First-principles data

| formula | symmetry | method | result |
|---|---|---|---|
| CsAuF6 | R-3 | DFT (r2SCAN) | peak center of the strongest Raman line 595 cm-1; area fraction of the most intense Raman line in per cent 37; scattering efficiency of the strongest Raman line 250 ×10⁻⁹ per cm per sr; total Raman scattering efficiency 670 ×10⁻⁹ per cm per sr; orientationally averaged clamped-ion permittivity 2.44 |
| NiAs-type TiSe | P63/mmc | DFT (r2SCAN) | peak center of the strongest Raman line 166 cm-1 |
| ordered Ga1.5Al0.5O3 | P-1 | DFT (r2SCAN) | peak center of the strongest Raman line 780 cm-1; area fraction of the most intense Raman line in per cent 27; scattering efficiency of the strongest Raman line 38 ×10⁻⁹ per cm per sr; total Raman scattering efficiency 140 ×10⁻⁹ per cm per sr; orientationally averaged clamped-ion permittivity 3.55 |
| Na3Y(CO3)3 | Ama2 | DFT (r2SCAN) | peak center of the strongest Raman line 1107 cm-1; area fraction of the most intense Raman line in per cent 16; scattering efficiency of the strongest Raman line 17 ×10⁻⁹ per cm per sr; total Raman scattering efficiency 110 ×10⁻⁹ per cm per sr; orientationally averaged clamped-ion permittivity 2.50 |
| RhSbO4 | I41md | DFT (r2SCAN) | peak center of the strongest Raman line 771 cm-1; area fraction of the most intense Raman line in per cent 52; scattering efficiency of the strongest Raman line 2400 ×10⁻⁹ per cm per sr; total Raman scattering efficiency 4600 ×10⁻⁹ per cm per sr; orientationally averaged clamped-ion permittivity 6.71 |
| YGaS3 | Ama2 | r2SCAN+rVV10 and r2SCAN | peak center of the strongest Raman line 314 cm-1; area fraction of the most intense Raman line in per cent 23; scattering efficiency of the strongest Raman line 580 ×10⁻⁹ per cm per sr; total Raman scattering efficiency 2600 ×10⁻⁹ per cm per sr; orientationally averaged clamped-ion permittivity 5.02 |
| MgGa2SnAs4 | I-42m | r2SCAN+rVV10 and r2SCAN | peak center of the strongest Raman line 241 cm-1; area fraction of the most intense Raman line in per cent 27; scattering efficiency of the strongest Raman line 2900 ×10⁻⁹ per cm per sr; total Raman scattering efficiency 11000 ×10⁻⁹ per cm per sr; orientationally averaged clamped-ion permittivity 11.02 |
| YIn(AsO4)2 | I-4m2 | DFT (r2SCAN) | peak center of the strongest Raman line 902 cm-1; area fraction of the most intense Raman line in per cent 33; scattering efficiency of the strongest Raman line 140 ×10⁻⁹ per cm per sr; total Raman scattering efficiency 440 ×10⁻⁹ per cm per sr; orientationally averaged clamped-ion permittivity 3.54 |
| Na5Nd4Si4O16F | I-4 | DFT (r2SCAN) | peak center of the strongest Raman line 835 cm-1; area fraction of the most intense Raman line in per cent 19; scattering efficiency of the strongest Raman line 27 ×10⁻⁹ per cm per sr; total Raman scattering efficiency 150 ×10⁻⁹ per cm per sr; orientationally averaged clamped-ion permittivity 3.00 |
| hexagonal BaAl2O4 | P6_3 | DFT (r2SCAN) | peak center of the strongest Raman line 420 cm-1; area fraction of the most intense Raman line in per cent 16; scattering efficiency of the strongest Raman line 14 ×10⁻⁹ per cm per sr; total Raman scattering efficiency 87 ×10⁻⁹ per cm per sr; orientationally averaged clamped-ion permittivity 2.86 |
| hexagonal LiCdBO3 | - | DFT (r2SCAN) | peak center of the strongest Raman line 362 cm-1; area fraction of the most intense Raman line in per cent 58; scattering efficiency of the strongest Raman line 97 ×10⁻⁹ per cm per sr; total Raman scattering efficiency 170 ×10⁻⁹ per cm per sr; orientationally averaged clamped-ion permittivity 3.15 |
| CAs2O5 | P1 | r2SCAN+rVV10 and r2SCAN | peak center of the strongest Raman line 575 cm-1; area fraction of the most intense Raman line in per cent 26; scattering efficiency of the strongest Raman line 200 ×10⁻⁹ per cm per sr; total Raman scattering efficiency 760 ×10⁻⁹ per cm per sr; orientationally averaged clamped-ion permittivity 3.28 |